Simulation summary

## K3ZrIr2O9 (space group P6_3/mmc)
r2SCAN results
calculated fundamental gap including spin–orbit effects: 0.00 eV

## LuNbxTa1−xO4 (x = 0.75) (space group C2/c), random mixed crystal
HSE06 results
calculated fundamental gap including spin–orbit effects: 5.22 eV
calculated smallest direct gap: 5.37 eV
calculated Eg bowing factor: 0.63 eV

## IrZnIn2 (space group P6_3/mmc)
r2SCAN results
calculated fundamental gap including spin–orbit effects: 0.00 eV

## Tl3U3NpS8 (space group R-3m)
r²SCAN+rVV10 results
calculated fundamental gap including spin–orbit effects: 0.00 eV

## IrCuGaAl (space group Cmme)
r2SCAN results
calculated fundamental gap including spin–orbit effects: 0.00 eV

## LiCd2Al5Te10 (space group I-4)
HSE06 results
calculated fundamental gap including spin–orbit effects: 2.39 eV

## MgNbFeIr (space group F-43m)
r2SCAN results
calculated fundamental gap including spin–orbit effects: 0.00 eV

## Mn4Pt15Ga (space group P4/mmm)
r2SCAN results
calculated fundamental gap including spin–orbit effects: 0.00 eV

## Ti2RuIr (space group P4/mmm)
r2SCAN results
calculated fundamental gap including spin–orbit effects: 0.00 eV

## ordered Ba0.875Ca0.125O2 (space group I-42m)
HSE06 results
calculated fundamental gap including spin–orbit effects: 4.12 eV

## TiPd4Sn (space group C2/m)
r2SCAN results
calculated fundamental gap including spin–orbit effects: 0.00 eV

## Cu2Fe3P6TeO24 (space group P1)
r²SCAN+U results
calculated fundamental gap including spin–orbit effects: 0.00 eV

## Rb4PaU3Te8 (space group R-3m)
r²SCAN+rVV10 results
calculated fundamental gap including spin–orbit effects: 0.00 eV

## TaMo2B4 (space group Immm)
r2SCAN results
calculated fundamental gap including spin–orbit effects: 0.00 eV

## TaRhSi (space group P2_1/m)
r2SCAN results
calculated fundamental gap including spin–orbit effects: 0.00 eV

## Cs3La2PaS6 (space group C2/m)
r²SCAN+rVV10 results
calculated fundamental gap including spin–orbit effects: 0.00 eV